Calculated properties

According to DFT (r2SCAN), NaGdSe2O8 in P-1 has an energy above the convex hull of 0.0 meV per atom, a cohesive energy of 4.39 eV per atom and a mass per unit volume of 4.76 g/cm³.
According to DFT (r2SCAN), GaMoTa2 in P4/mmm has a shear modulus of elasticity of 92.6 GPa, a Young modulus of 242 GPa, a Poisson's coefficient ν of 0.31, a mass per unit volume of 13.3 g/cm³, a bulk modulus under hydrostatic loading of 208 GPa and an AU of 0.30.
At the DFT (r2SCAN) level, the (100) surface of Pb3Sn2Se2Te3 in C2/m (12.8 Å film) shows a ⟨dNN⟩ of 2.944 angstrom, an extent of the slab's atomic coordinates along the surface normal of 12.23 angstrom and a shortest nearest-neighbor distance of 2.827 angstrom.
At the DFT-PBEsol level, the (10-10) surface of RhIn2 in P-62m (12.8 Å film) shows a γ_surf of 1.11 J m⁻².
According to hybrid DFT (HSE06), the V(Al)^0 defect (site 2 of 2) in AlIn2N3 in R3 (periodic cell with 24 atoms) has a theoretical widest gap in the density of states around EF of 0.367 eV, a theoretical energy gap between occupied and unoccupied states of 0.000 eV, a total spin magnetic moment of the cell of 3 μB and a maximum site-projected spin moment of 0.698 μB.
At the DFT (r2SCAN) level, Ga3Sr2 in Immm shows a mass per unit volume of 4.90 g/cm³, an E_hull (compound itself excluded from the hull) of 131 meV per atom, a cohesive energy of 2.85 eV per atom and a Fermi-level density of states of 0.54 per eV per atom.
At the a fit to the RPA's screening (on r2SCAN's bands) level, ZrBiO4 in P-1 shows a range-separation parameter of the model dielectric function of 1.37 Å⁻¹.
According to sX-LDA, alpha-oxygen (O) (P = 4.5 GPa) has a maximum site-projected spin moment of 0.886 μB.
At the hybrid DFT (HSE06) level, Sc2K2Sb2S in I4/mmm shows a theoretical band gap including spin-orbit coupling of 0.00 eV.
At the DFT (r2SCAN) level, PtSi2P2 in C2/c shows a mass per unit volume of 6.05 g/cm³ and a cohesive energy of 4.74 eV per atom.
At the DFT (r2SCAN) level, barylite-2O Be2BaSi2O7 shows a dE_g/dP of 84.4 meV/GPa, a theoretical band-gap deformation potential dE_g/d ln V of -7.83 eV, a theoretical change in the smallest direct energy gap per unit volumetric strain of -7.68 eV and a bulk modulus under hydrostatic loading of 92.8 GPa.
According to DFT (r2SCAN), Pt2CaGeSi in P4/nmm has a spectral reflectance R(λ) at 450 nm of 46 %, a spectral reflectance R(λ) at 550 nm of 60 %, a spectral reflectance R(λ) at 633 nm of 60 % and a spectral reflectance R(λ) at 650 nm of 62 %.
According to DFT (r2SCAN), non-crystalline Zr70Cu30 (at.%) (remark: a learned potential made the glass) has a cv (harmonic, 500 K) of 0.296 kJ/(kg K) and a cv (harmonic, 600 K) of 0.298 kJ/(kg K).
According to r2SCAN+U, V5O12 in C2 (evaluated at temperature T = 300 K) has a phononic part of the thermal conductivity of 1.2 W/(m·K), a monoisotopic lattice thermal conductivity of 1.2 W/(m·K), a lattice thermal conductivity κL for 100 nm grains of 1.2 W/(m·K), a thermal diffusivity α (lattice only) of 0.57 mm²/s, a constant-volume heat capacity of 2.14 MJ/(m³ K) and a mode-heat-capacity-weighted average anharmonic linewidth as a percentage of frequency of 4.7.
According to DFT (r2SCAN), Ta2HfC3 in Immm has a distance between the nearest tantalum and carbon atoms of 2.25 angstrom and a distance between the nearest hafnium and carbon atoms of 2.26 angstrom.
According to DFT (r2SCAN), IrPdAg2F8 in P-1 has a bulk modulus K of 35 GPa.